DFT results

At the r2SCAN+rVV10 level, NbAg₂RbS₄ [Pma2] shows a unit-cell volume (Z = 2) of 466.7 Å³ and a volume per atom of 29.17 Å³.

According to r2SCAN, SnLa₂O [P4/nmm] has a unit-cell volume (8 atoms) of 213.3 Å³.

According to r2SCAN, LaYRh4Sn2 [P-6m2] has a unit-cell volume of 161.4 Å³ and a number of atoms in the cell of 8.

According to PET-MAD-S 1.6 (machine-learned potential), Pt₄SeS₃ [I-42m] has a unit-cell volume of 310.1 Å³ and a number of formula units Z of 2.

According to HSE06, Rh₃CrO₆ [R3] has a unit-cell volume (hexagonal axes, 30 atoms) of 306.9 Å³.

At the r2SCAN level, LiCaAu [F-43m] shows a unit-cell volume (12 atoms) of 310.8 Å³.

At the LDA level, PtRh3 [Pm-3m] shows a unit-cell volume of 54.53 Å³, a number of atoms in the cell of 4 and a volume per atom of 13.63 Å³.

According to r2SCAN, Al₂CoMn [P4/mmm] has a unit-cell volume of 49.48 Å³ and a number of formula units Z of 1.

At the r2SCAN+rVV10 level, BaN₂ [I4/mmm] shows a unit-cell volume (6 atoms) of 110.0 Å³.

At the r2SCAN level, Gd₄O₅Se [P-3m1] shows a unit-cell volume of 160.2 Å³ and a number of formula units Z of 1.

At the PBEsol level, AuTa₂ [Fmmm] shows a unit-cell volume (12 atoms) of 206.8 Å³ and a volume per atom of 17.23 Å³.

At the PBEsol level, AlNb₂Sb₃ [P-4m2] shows a unit-cell volume (6 atoms) of 119.9 Å³.

According to PET-OMAD-S (machine-learned potential), AuSc₂Zn [Fm-3m] has a unit-cell volume (Z = 4) of 294.7 Å³.

At the r2SCAN level, BeNi₂Si [P2₁] shows a unit-cell volume of 80.00 Å³, a number of formula units Z of 2 and a volume per atom of 10.00 Å³.

At the revTPSS level, BiScO3 [R-3c] shows a unit-cell volume (hexagonal axes, Z = 6) of 397.7 Å³.

At the PET-OMAD-S (machine-learned potential) level, B₃PAsSb [P3m1] shows a unit-cell volume (6 atoms) of 85.59 Å³ and a volume per atom of 14.26 Å³.